r²SCAN run on MoIr on top of CdSe(0001) finished: γ_int = 1.12 J m-2
r²SCAN run on Sc₅Pb₃ on top of AlGaN₂(0001) finished: γ_int = 0.21 J m-2
r²SCAN run on NbGe₂ on top of AlAs(001) finished: γ_int = 1.25 J m-2
r²SCAN run on CuS on top of 3C-SiC(001) finished: γ_int = 0.73 J m-2
r²SCAN run on Ta₅Si₃ on top of Si(001), with interfacial Ge finished: γ_int = 1.62 J m-2
r²SCAN run on Ta₂Si on top of Si(111), with interfacial Be finished: γ_int = 1.44 J m-2
r²SCAN run on ScAl₃ on top of AlGaN₂(0001̄) finished: γ_int = -1.19 J m-2
r²SCAN run on Zr₅Si₃ on top of 4H-SiC(0001) finished: γ_int = 1.73 J m-2